Sc₃Ba₃Ge₂SbO₁₄ (space group P321) by DFT-r2SCAN => unit-cell volume (23 atoms) 359.2 Å³, volume per atom 15.62 Å³
In₃Zn₂AlPt₃Ba₃ (space group Cm) by PET-OMat-S (machine-learned potential) => unit-cell volume (24 atoms) 655.2 Å³, volume per atom 27.30 Å³
tetrabromogermane (GeBr₄) (space group I4̄3m) by r²SCAN+rVV10 => unit-cell volume 392.7 Å³, number of formula units Z 2
AlZn₂CuS₄ (space group I4̄) by DFT-r2SCAN => unit-cell volume (16 atoms) 303.2 Å³